DFT results

Within r2SCAN, intermetallic La₁₂Cu₅In (Immm) is found to have a magnetic moment of 0.61 μB/formula unit.
Within r2SCAN, Ta3Mo (Fm-3m) is found to have a magnetic moment of 0.00 μB/formula unit.
LiAg2NpS4 (P2/m) was studied in r2SCAN, where its magnetic moment equals 0.00 μB/formula unit.
Within HSE06, FeRhCoSi (iron rhodium cobalt silicide) (F-43m) is found to have a magnetic moment of 6.0 μB/formula unit.
CCaN₂Zr₂ (P-3m1) was studied in r2SCAN, where its magnetic moment equals 0.00 μB/formula unit.
intermetallic W₃Co₃Pt₂ (Pmm2) was studied in LDA (remark: another spin order may be lower), where its magnetic moment equals 3.68 μB/formula unit.
B20 iron germanide (P2₁3) was studied in vdW-DF3-opt2, where its magnetic moment equals 1.03 μB/formula unit.
Bi2IrVTe6 (R-3m) was studied in r2SCAN+rVV10, where its magnetic moment equals 2.87 μB/formula unit.